Simulation summary

Within LDA, rhombohedral Sb [R-3m] (+1% biaxial strain in the (11-20) plane, other dimensions held) is found to have a minimum optical phonon frequency ω$_{min}$ at the Γ point (imaginary modes negative) of 102.4 1/cm.

Within HSE06, a Mg-on-Li substitution in LiGeBO$_{4}$ [I$\bar{4}$] is found to have a charge-state transition level (+/-) referenced to the VBM of 5.35 eV and a charge-state transition level (+/-) under the CBM of 1.44 eV.

Within r2SCAN+rVV10 shifted to the HSE06 gap, AcHAt$_{2}$ [R3m] is found to have a threshold energy for direct absorption of 1 per micrometer of 4.06 eV, a calculated E$_{onset}$ − E$_{g}$ of 0.18 eV, a threshold energy for direct absorption of 10 per micrometer of 4.18 eV, a coefficient of direct absorption for 589 nm light of 0.00 per μm and a limiting efficiency of a 0.5-micrometre-thick solar cell based on the direct absorption spectrum of 0.0 %.

Within r²SCAN, Sn$_{5}$GaIn$_{6}$ [Immm] is found to have an unscreened plasma energy of the conduction electrons of 6.02 eV, a minimum principal-axis bare plasma energy ħω_p,min of 5.51 eV, a position of the lowest plasmon resonance of 12.12 eV, a quasi-static Q$_{LSPR}$ (−ε$_{1}$/ε$_{2}$) at 633 nm of 1.7, a solar absorptance at zero transmittance of 14 % and a visible light transmittance of a 10 nm film of 12 %.

Within r²SCAN, V4WAl [Cmmm] (remark: metallic, and in good metals electrons carry most of the heat) is found to have a bulk/shear modulus ratio of 2.21, a longitudinal wave velocity of 5.90 km/s, a transverse sound velocity of 3.14 km/s, a Debye velocity of 3.50 km/s, a θ$_{D}$ of 432 K and a lower limit of lattice thermal conductivity of 1.2 W/m-K.

Mg$_{3}$AgSe$_{4}$ [Pm$\bar{3}$m] was studied in r²SCAN, where its PDOS(E$_{F}$) of silver 4d orbitals per eV per atom of Ag equals 0.24 and its PDOS(E$_{F}$) of selenium 4p orbitals per eV per atom of Se equals 0.24.

Neutral N at an interstitial site in Ti$_{5}$O [C2/c] (simulation box of 36 atoms) was studied in r²SCAN, where its largest host-atom relaxation distance equals 0.059 Å.

Ir$_{2}$La$_{3}$ [R$\bar{3}$c] was studied in r²SCAN, where its spectral reflectance R(λ) at 450 nm equals 48 %, its spectral reflectance R(λ) at 550 nm equals 45 %, its spectral reflectance R(λ) at 633 nm equals 40 % and its spectral reflectance R(λ) at 650 nm equals 40 %.

Ti$_{4}$PAsBiSb [P2/m] was studied in r²SCAN, where its minimum optical phonon frequency ω$_{min}$ at the Γ point (imaginary modes negative) equals 66.71 1/cm.

Ni$_{8}$Pt$_{2}$FeMn$_{5}$ [P$\bar{1}$] (-3% equibiaxial strain in (001)) was studied in r²SCAN (remark: doubtful: this method may have relaxed the cell to another structure than the given one), where its V/N equals 11.9 Å^3/atom.

Within r2SCAN+U, ErCrTeO6 [P-31c] (at 600 K) is found to have a size of cubic forces relative to harmonic forces in per cent for classical thermal motion of 19, a 100 × τ$_{4ph}$⁻¹/τ$_{total}$⁻¹ for heat-carrying modes of 8 and a percentage contribution of tunneling to thermal conductivity of 7.

Ga$_{5}$CuS$_{8}$ [P$\bar{4}$2m] was studied in r²SCAN, where its rms vibrational amplitude of copper in the c direction at 298 K equals 0.114 Å, its root-mean-square displacement of copper perpendicular to the c axis at 298 K equals 0.128 Å, its rms vibrational amplitude of gallium in the c direction at 298 K equals 0.095 Å, its root-mean-square displacement of gallium perpendicular to the c axis at 298 K equals 0.091 Å, its rms vibrational amplitude of sulfur in the c direction at 298 K equals 0.092 Å and its root-mean-square displacement of sulfur perpendicular to the c axis at 298 K equals 0.095 Å.

the Nb$_{2}$O$_{5}$(110)/CuPd(110) interface was studied in r2SCAN+rVV10 (remark: this method failed a lab check: a work of adhesion's change between two substrates), where its work of interfacial separation per unit area equals 1.12 J m-2, its min(W$_{sep}$, 2γ_metal) equals 1.12 J m-2 and its wetting angle equals 115 degrees.

glassy Si–Zn–O (30.1 at.% Si, 4.9 at.% Zn and 65 at.% O) was studied in r2SCAN+rVV10 (remark: a learned potential made the glass), where its optical dielectric constant equals 2.28 and its static dielectric constant ε$_{0}$ equals 4.50.

Pa$_{2}$Sr$_{2}$O$_{5}$Se$_{2}$ [I4/mmm] was studied in r²SCAN, where its energy offset between the first and second valence bands equals 0.00 eV.

Within HSE06, Pb$_{3}$S$_{2}$Te [Immm] (remark: doubtful: it includes the strain energy of another functional's geometry) is found to have a formation energy of -0.48 eV per atom.

SnSi$_{5}$ [P2/c] (cell parameters taken from GeSi$_{5}$) was studied in HSE06, where its calculated direct band gap equals 0.635 eV.

Within r2SCAN+rVV10, Na$_{2}$Y(CO$_{3}$)$_{2}$(OH) [C2/c] is found to have a compression modulus of 53 GPa.

Experiment gives LiH2PO4 (Pna21) a formation enthalpy of -1586.6 kJ/mol (298 K). Within r²SCAN, monolithium phosphate (LiH$_{2}$PO$_{4}$) [Pna2$_{1}$] is found to have a formation energy of -1.96 eV per atom.

Within r2SCAN+rVV10, ordered ZnBr$_{0.5}$Cl$_{1.5}$ [Pmm2] is found to have an energy above the convex hull of 4 meV atom⁻¹, an energy of cohesion of 2.78 eV per atom and a theoretical density of 3.56 g/cm^3.

ZnRh$_{4}$La$_{2}$As$_{3}$ [P$\bar{4}$m2] was studied in r²SCAN, where its V$_{zz}$(La) equals -1.12 ×10²¹ V/m², its η$_{Q}$(La) equals 0.39, its La quadrupolar coupling magnitude equals 5.59 MHz, its max. NQR freq. (La) equals 1.18 MHz, its V$_{zz}$(Zn) equals 1.53 ×10²¹ V/m² and its η$_{Q}$(Zn) equals 0.00.

Within mBEEF, the (110) surface of Zn2PAt [I-42d] (6.3 Å film) is found to have a surface ionisation energy of 6.37 eV.

Within r²SCAN, GaMg$_{2}$LiTe$_{4}$ [I$\bar{4}$2m] is found to have a compression modulus of 33 GPa.

Within r²SCAN, NiIr3O6 [P2/m] is found to have a theoretical density of 11.07 g/cm^3, an energy above the convex hull of competing phases of 147 meV atom⁻¹, an energy of cohesion of 5.10 eV per atom and a density of states at the Fermi level of 0.29 per eV per atom.

Zr$_{6}$Hf$_{3}$N [Cmc2$_{1}$] was studied in r²SCAN, where its Hf 5d PDOS per atom integrated over occupied states equals 2.9, its hafnium 5d band centre (filled states only, Fermi level at zero) equals -1.53 eV, its Zr 4d PDOS per atom integrated over occupied states equals 3.0, its zirconium 4d band centre (filled states only, Fermi level at zero) equals -1.50 eV, its N 2p PDOS per atom integrated over occupied states equals 4.1 and its nitrogen 2p band centre (filled states only, Fermi level at zero) equals -5.04 eV.

Within r²SCAN, IrNiPu [Imma] is found to have an imaginary dielectric function ε$_{2}$ (interband only) at 0.5 eV of 99, an imaginary dielectric function ε$_{2}$ (interband only) at 0.75 eV of 67, an imaginary dielectric function ε$_{2}$ (interband only) at 1 eV of 52, an imaginary dielectric function ε$_{2}$ (interband only) at 1.25 eV of 47, an imaginary dielectric function ε$_{2}$ (interband only) at 1.5 eV of 40 and an imaginary dielectric function ε$_{2}$ (interband only) at 2 eV of 25.

Within r2SCAN + spin-orbit coupling, electrons in diniobium pentoxide (Nb$_{2}$O$_{5}$) [P2$_{1}$/m] is found to have a 600 K Seebeck coefficient when doped to 1e+18 carriers per cubic centimeter of -691 μV/K, a 600 K Seebeck coefficient when doped to 1e+19 carriers per cubic centimeter of -493 μV/K, a 600 K Seebeck coefficient when doped to 1e+20 carriers per cubic centimeter of -296 μV/K and a 600 K Seebeck coefficient when doped to 1e+21 carriers per cubic centimeter of -110 μV/K.

Mg2NiNb2O8 [C2/c] was studied in r2SCAN+U, where its formation energy equals -2.78 eV per atom.

Within r2SCAN+rVV10, AuRbS [Cmcm] (at a temperature of 300 K) is found to have a 50% thermal conductivity accumulation frequency at 100 nm grain size of 33 1/cm and a 90% thermal conductivity accumulation frequency at 100 nm grain size of 74 1/cm.

Within r²SCAN, Sc$_{3}$YSe$_{2}$ [C2/m] is found to have a NN Sc–Se separation of 2.70 Å and a NN Y–Se separation of 2.86 Å.

Within r²SCAN, a Mg-on-Si substitution in ditantalum silicide (Ta$_{2}$Si) [I4/mcm] (x_Mg = 12.5%) is found to have a density of states within about 0.4 eV of the Fermi energy of 0.565 states/eV per atom.

Within r²SCAN, Al$_{5}$Cu$_{3}$Ca$_{2}$ [Ibam] is found to have a ρλ along the worst axis of 16.3 ×10⁻¹⁶ Ω m².